DFT results

## strontium dialuminate (C2/c), conduction-band electrons
HSE06 + spin-orbit coupling results
thermopower S with 1e+18 carriers/cm³ at 900 K: -529 μV/K
thermopower S with 1e+19 carriers/cm³ at 900 K: -332 μV/K
thermopower S with 1e+20 carriers/cm³ at 900 K: -151 μV/K

## ZrSeS (P3m1), conduction-band electrons
r2SCAN + spin-orbit coupling results
remark: The undoped crystal's own electrons and holes change the coefficient by 10 μV/K or more up to 10¹⁹ per cm³ at 900 K, and the second set's often at heavier doping and lower temperature too. Those values hang on the gap, and on giving electrons and holes the same relaxation time. r2SCAN usually makes a gap too narrow. HSE06 gives these bands a gap of 1.19 eV
thermopower S with 1e+18 carriers/cm³ at 900 K: -202 μV/K
thermopower S with 1e+19 carriers/cm³ at 900 K: -525 μV/K
thermopower S with 1e+20 carriers/cm³ at 900 K: -361 μV/K
thermopower S with 1e+21 carriers/cm³ at 900 K: -177 μV/K

## IrAl₃ (P6₃/mmc), conduction-band electrons
HSE06 + spin-orbit coupling results
thermopower S with 1e+18 carriers/cm³ at 900 K: -8 μV/K
thermopower S with 1e+19 carriers/cm³ at 900 K: -8 μV/K
thermopower S with 1e+20 carriers/cm³ at 900 K: -8 μV/K
thermopower S with 1e+21 carriers/cm³ at 900 K: -8 μV/K